Simulation summary

Y2PdAg (space group Amm2) by PET-OMat-S (machine-learned potential) → lowest optical phonon at the zone centre (negative if imaginary) 86.69 cm⁻¹
Ga4SiGe3O14 (space group R-3m) by DFT (PBEsol) → lowest optical phonon at the zone centre (negative if imaginary) -142.3 cm⁻¹
Sn2SiS2Se4 (space group P3m1), at 2 GPa by PET-OMat-S+D3(BJ) (machine-learned potential) → lowest optical phonon at the zone centre (negative if imaginary) 26.55 cm⁻¹
Sc4As3Se (space group Cmmm) by DFT (PBEsol) → lowest optical phonon at the zone centre (negative if imaginary) 104.3 cm⁻¹
CdHgSSe (space group Pmm2) by r2SCAN meta-GGA → lowest optical phonon at the zone centre (negative if imaginary) 26.26 cm⁻¹, mean lattice thermal conductivity at 300 K 1.167 W/(m K), mean lattice thermal conductivity at 300 K with a single isotope of each element 1.176 W/(m K)
CrB (space group Cmcm), +2.25% shear strain between [001] and [010] by AM05 → lowest optical phonon at the zone centre (negative if imaginary) 286.2 cm⁻¹
gamma-InSe (space group R3m), -1% uniaxial strain parallel to [1-100] by HSE06+D3 → lowest optical phonon at the zone centre (negative if imaginary) 39.89 cm⁻¹
NbPtCu4 (space group F-43m), biaxial ε_∥ = -0.8%, (110) plane by MACE-MPA-0 (machine-learned potential) → lowest optical phonon at the zone centre (negative if imaginary) 88.85 cm⁻¹
TaCrC (space group P3m1), -0.75% biaxial strain in the (11-20) plane by PET-OMat-S (machine-learned potential) → lowest optical phonon at the zone centre (negative if imaginary) 173.1 cm⁻¹
Ti2Sn2Te3SSe4 (space group P1) by r2SCAN meta-GGA → lowest optical phonon at the zone centre (negative if imaginary) 32.04 cm⁻¹
Li2InCl3 (space group Immm) by PET-MAD-S 1.6 (machine-learned potential) → lowest optical phonon at the zone centre (negative if imaginary) -26.16 cm⁻¹
Y3AuIn5 (space group P-62m) by MACE-MPA-0 (machine-learned potential) → lowest optical phonon at the zone centre (negative if imaginary) 45.84 cm⁻¹
Ga2AlBAs4 (space group P3m1) by GFN1-xTB (tight binding) → lowest optical phonon at the zone centre (negative if imaginary) 33.13 cm⁻¹
MgCdZnSe3 (space group R3m) by DFT (PBEsol) → lowest optical phonon at the zone centre (negative if imaginary) 34.13 cm⁻¹
ZnSiO3 (space group Ibam), -2% uniaxial strain parallel to [001] by DFT (PBEsol) → lowest optical phonon at the zone centre (negative if imaginary) -31.49 cm⁻¹, mean electronic relative permittivity 2.702, long-wavelength refractive index (mean over directions) 1.644 [expt.: unstrained ZnSiO3 (amorphous): refractive index = 1.65 (at 589 nm)]
CsKAsH (space group P3m1), keeping the CsKPH lattice by BEEF-vdW → lowest optical phonon at the zone centre (negative if imaginary) 52.63 cm⁻¹
LuAg2GaS4 (space group I-4) by r2SCAN meta-GGA → lowest optical phonon at the zone centre (negative if imaginary) 28.56 cm⁻¹
Y3AgAl3Si2 (space group P-62m) by PET-OMat-S (machine-learned potential) → lowest optical phonon at the zone centre (negative if imaginary) 100.0 cm⁻¹
NiAs-type BaO (space group P63/mmc), +2.4% uniaxial strain along [1-100] by B3LYP → lowest optical phonon at the zone centre (negative if imaginary) 72.08 cm⁻¹
CoAuIn (space group Imma) by HSE06 hybrid DFT → lowest optical phonon at the zone centre (negative if imaginary) 34.04 cm⁻¹
TiCo3Zn2 (space group P4/mmm) by HSE06 hybrid DFT → lowest optical phonon at the zone centre (negative if imaginary) 141.1 cm⁻¹
Ta3Mn3Ir3Al2Tl (space group Imm2), biaxial ε_∥ = -0.75%, (001) plane by PET-OMat-S (machine-learned potential) → lowest optical phonon at the zone centre (negative if imaginary) 91.98 cm⁻¹
SrBi2O6 (space group P-31m), biaxial ε_∥ = +3%, (10-10) plane by PET-MAD-S 1.6 (machine-learned potential) → lowest optical phonon at the zone centre (negative if imaginary) 72.96 cm⁻¹
SrNiCuSi (space group P-6m2) by DFT (PBEsol) → lowest optical phonon at the zone centre (negative if imaginary) 49.86 cm⁻¹